Within DFT-r2SCAN, the Ta-Au compound Ta2Au [Fmmm] is found to have a free-carrier plasma frequency of 5.81 eV, a vF,rms of 6.41 ×10⁵ m/s, an electrical resistivity times electron MFP of 9.87 ×10⁻¹⁶ Ω m², a minimum unscreened plasma frequency of 4.63 eV, a maximum plasma energy ħω_p of 6.40 eV and an electrical resistivity times electron mean free path (ρ·λ) for transport along the best axis of 8.09 ×10⁻¹⁶ Ω m². the Y-Au-Zn compound Y6Au2Zn [Immm] was studied in DFT-r2SCAN, where its free-carrier plasma frequency equals 1.72 eV, its vF,rms equals 1.87 ×10⁵ m/s, its electrical resistivity times electron MFP equals 33.5 ×10⁻¹⁶ Ω m², its minimum unscreened plasma frequency equals 1.41 eV, its maximum plasma energy ħω_p equals 1.94 eV and its electrical resistivity times electron mean free path (ρ·λ) for transport along the best axis equals 26.5 ×10⁻¹⁶ Ω m². the La-Mg-Al compound La12MgAl3 [P4/mmm] was studied in DFT-r2SCAN, where its free-carrier plasma frequency equals 3.34 eV, its vF,rms equals 3.24 ×10⁵ m/s, its electrical resistivity times electron MFP equals 16.1 ×10⁻¹⁶ Ω m², its minimum unscreened plasma frequency equals 3.17 eV, its maximum plasma energy ħω_p equals 3.42 eV and its electrical resistivity times electron mean free path (ρ·λ) for transport along the best axis equals 14.9 ×10⁻¹⁶ Ω m². the Nb-Ru-Al compound Nb12RuAl3 [Pmmm] was studied in DFT-r2SCAN, where its free-carrier plasma frequency equals 2.91 eV, its vF,rms equals 2.49 ×10⁵ m/s, its electrical resistivity times electron MFP equals 15.6 ×10⁻¹⁶ Ω m², its minimum unscreened plasma frequency equals 2.67 eV, its maximum plasma energy ħω_p equals 3.22 eV and its electrical resistivity times electron mean free path (ρ·λ) for transport along the best axis equals 13.1 ×10⁻¹⁶ Ω m².